Simulation summary

intermetallic Y$_{2}$ZrIn$_{3}$ [No. 123] by DFT-r2SCAN → yttrium 4d density of states at the Fermi energy per eV per yttrium atom 0.85, zirconium 4d density of states at the Fermi energy per eV per zirconium atom 1.23, indium 5s density of states at the Fermi energy per eV per indium atom 0.035, indium 5p density of states at the Fermi energy per eV per indium atom 0.27
titanium vanadium aluminum carbide Ti$_{2}$V$_{4}$Al$_{3}$C$_{3}$ [No. 15] by DFT-r2SCAN → titanium 3d density of states at the Fermi energy per eV per titanium atom 0.51, vanadium 3d density of states at the Fermi energy per eV per vanadium atom 0.84, aluminum 3p density of states at the Fermi energy per eV per aluminum atom 0.12, carbon 2p density of states at the Fermi energy per eV per carbon atom 0.047
intermetallic CaLa [No. 164] by DFT-r2SCAN → calcium 3d density of states at the Fermi energy per eV per calcium atom 0.35, lanthanum 5d density of states at the Fermi energy per eV per lanthanum atom 0.93, lanthanum 4f density of states at the Fermi energy per eV per lanthanum atom 0.097
Ta3CuAl2C [Fd-3m] by DFT-r2SCAN → tantalum 5d density of states at the Fermi energy per eV per tantalum atom 0.53, copper 3d density of states at the Fermi energy per eV per copper atom 0.15, aluminum 3p density of states at the Fermi energy per eV per aluminum atom 0.16, carbon 2p density of states at the Fermi energy per eV per carbon atom 0.10
CoNi14Cu [Amm2] by DFT-r2SCAN → cobalt 3d density of states at the Fermi energy per eV per cobalt atom 0.86, nickel 3d density of states at the Fermi energy per eV per nickel atom 1.11, copper 3d density of states at the Fermi energy per eV per copper atom 0.26
CuGaAl [F-43m] by DFT-r2SCAN → copper 3d density of states at the Fermi energy per eV per copper atom 0.053, gallium 4s density of states at the Fermi energy per eV per gallium atom 0.039, gallium 4p density of states at the Fermi energy per eV per gallium atom 0.33, aluminum 3p density of states at the Fermi energy per eV per aluminum atom 0.24
PdTeS [No. 156] by r²SCAN+rVV10 → palladium 4d density of states at the Fermi energy per eV per palladium atom 0.27, tellurium 5s density of states at the Fermi energy per eV per tellurium atom 0.026, tellurium 5p density of states at the Fermi energy per eV per tellurium atom 0.49, sulfur 3p density of states at the Fermi energy per eV per sulfur atom 0.28
SrCu$_{4}$SbP$_{2}$ [No. 123] by DFT-r2SCAN → strontium 4d density of states at the Fermi energy per eV per strontium atom 0.12, copper 3d density of states at the Fermi energy per eV per copper atom 0.15, antimony 5s density of states at the Fermi energy per eV per antimony atom 0.029, antimony 5p density of states at the Fermi energy per eV per antimony atom 0.60, phosphorus 3p density of states at the Fermi energy per eV per phosphorus atom 0.42
intermetallic Y$_{2}$Ag$_{3}$Au$_{2}$ [No. 65] by DFT-r2SCAN → yttrium 4d density of states at the Fermi energy per eV per yttrium atom 0.68, silver 4d density of states at the Fermi energy per eV per silver atom 0.041, gold 5d density of states at the Fermi energy per eV per gold atom 0.049
potassium cerium vanadium oxide K$_{4}$Ce$_{3}$VO$_{8}$ [No. 166] by r²SCAN+U → cerium 5d density of states at the Fermi energy per eV per cerium atom 0.011, cerium 4f density of states at the Fermi energy per eV per cerium atom 3.48, vanadium 3d density of states at the Fermi energy per eV per vanadium atom 0.20, oxygen 2p density of states at the Fermi energy per eV per oxygen atom 0.006
yttrium nickel phosphide YNi$_{5}$P$_{3}$ [No. 63] by DFT-r2SCAN → yttrium 4d density of states at the Fermi energy per eV per yttrium atom 0.60, nickel 3d density of states at the Fermi energy per eV per nickel atom 0.59, phosphorus 3p density of states at the Fermi energy per eV per phosphorus atom 0.32
calcium gallium germanide CaGaGe [No. 62] by DFT-r2SCAN → calcium 3d density of states at the Fermi energy per eV per calcium atom 0.21, gallium 4s density of states at the Fermi energy per eV per gallium atom 0.12, gallium 4p density of states at the Fermi energy per eV per gallium atom 0.19, germanium 4s density of states at the Fermi energy per eV per germanium atom 0.048, germanium 4p density of states at the Fermi energy per eV per germanium atom 0.20
NaCu2MnBr6 [C2/c] by r²SCAN+U+rVV10 → copper 3d density of states at the Fermi energy per eV per copper atom 1.41, manganese 3d density of states at the Fermi energy per eV per manganese atom 0.17, bromine 4p density of states at the Fermi energy per eV per bromine atom 0.38
intermetallic Ag$_{4}$Ga$_{5}$Al [No. 10] by DFT-r2SCAN → silver 4d density of states at the Fermi energy per eV per silver atom 0.056, gallium 4s density of states at the Fermi energy per eV per gallium atom 0.093, gallium 4p density of states at the Fermi energy per eV per gallium atom 0.30, aluminum 3p density of states at the Fermi energy per eV per aluminum atom 0.17
intermetallic Zr$_{3}$Pd$_{2}$Zn [No. 99] by DFT-r2SCAN → zirconium 4d density of states at the Fermi energy per eV per zirconium atom 0.79, palladium 4d density of states at the Fermi energy per eV per palladium atom 0.21, zinc 3d density of states at the Fermi energy per eV per zinc atom 0.012
intermetallic Y$_{2}$Pt$_{3}$InGa$_{4}$ [No. 115] by DFT-r2SCAN → yttrium 4d density of states at the Fermi energy per eV per yttrium atom 0.73, platinum 5d density of states at the Fermi energy per eV per platinum atom 0.27, indium 5s density of states at the Fermi energy per eV per indium atom 0.023, indium 5p density of states at the Fermi energy per eV per indium atom 0.25, gallium 4s density of states at the Fermi energy per eV per gallium atom 0.034, gallium 4p density of states at the Fermi energy per eV per gallium atom 0.39
Fe2Ge [I4/mmm] by DFT-r2SCAN → iron 3d density of states at the Fermi energy per eV per iron atom 0.65, germanium 4s density of states at the Fermi energy per eV per germanium atom 0.061, germanium 4p density of states at the Fermi energy per eV per germanium atom 0.27
intermetallic Cu$_{8}$Au$_{2}$Ga [No. 2] by DFT-r2SCAN → copper 3d density of states at the Fermi energy per eV per copper atom 0.10, gold 5d density of states at the Fermi energy per eV per gold atom 0.087, gallium 4s density of states at the Fermi energy per eV per gallium atom 0.11, gallium 4p density of states at the Fermi energy per eV per gallium atom 0.46
S5SbSnSr2 [Cmc21] by r²SCAN+rVV10 → strontium 4d density of states at the Fermi energy per eV per strontium atom 0.056, tin 5s density of states at the Fermi energy per eV per tin atom 0.16, tin 5p density of states at the Fermi energy per eV per tin atom 0.091, antimony 5s density of states at the Fermi energy per eV per antimony atom 0.005, antimony 5p density of states at the Fermi energy per eV per antimony atom 0.69, sulfur 3p density of states at the Fermi energy per eV per sulfur atom 0.10
francium antimonide Fr$_{3}$Sb [No. 194] by r²SCAN+rVV10 → antimony 5s density of states at the Fermi energy per eV per antimony atom 0.00, antimony 5p density of states at the Fermi energy per eV per antimony atom 0.24
intermetallic HfTiIr [No. 74] by DFT-r2SCAN → hafnium 5d density of states at the Fermi energy per eV per hafnium atom 0.63, titanium 3d density of states at the Fermi energy per eV per titanium atom 0.88, iridium 5d density of states at the Fermi energy per eV per iridium atom 0.23
barium platinum germanide Ba$_{2}$Pt$_{2}$Ge [No. 15] by DFT-r2SCAN → barium 5d density of states at the Fermi energy per eV per barium atom 0.38, platinum 5d density of states at the Fermi energy per eV per platinum atom 0.23, germanium 4s density of states at the Fermi energy per eV per germanium atom 0.035, germanium 4p density of states at the Fermi energy per eV per germanium atom 0.61
calcium yttrium antimonide CaY$_{3}$Sb$_{4}$ [No. 13] by r²SCAN+rVV10 → calcium 3d density of states at the Fermi energy per eV per calcium atom 0.21, yttrium 4d density of states at the Fermi energy per eV per yttrium atom 0.18, antimony 5s density of states at the Fermi energy per eV per antimony atom 0.003, antimony 5p density of states at the Fermi energy per eV per antimony atom 0.47
intermetallic YSn$_{2}$Bi [No. 123] by r²SCAN+rVV10 → yttrium 4d density of states at the Fermi energy per eV per yttrium atom 0.46, tin 5s density of states at the Fermi energy per eV per tin atom 0.057, tin 5p density of states at the Fermi energy per eV per tin atom 0.34, bismuth 6s density of states at the Fermi energy per eV per bismuth atom 0.042, bismuth 6p density of states at the Fermi energy per eV per bismuth atom 0.30